Q: What does r2SCAN with HSE06 band edges give for the P vacancy in AsPSnZn (I212121) (at the defect's most favorable μ limit) (remark: further charges may be stable)?
A: The formation energy with the Fermi level at midgap is 1.35 eV.